- yttrium tritelluride in Cmcm: r2SCAN, corrected for spin-orbit coupling formation enthalpy -1.05 eV/atom
- Rb$_{2}$CeCuCl$_{8}$ in P$\bar{1}$: r2SCAN+U+rVV10 formation enthalpy -1.85 eV/atom
- trippkeite copper(II) metaarsenite: PBE+D3 formation enthalpy -0.96 eV/atom
- Sr$_{8}$Mn$_{3}$N$_{8}$ in C2/m: DFT (r2SCAN) formation enthalpy -0.85 eV/atom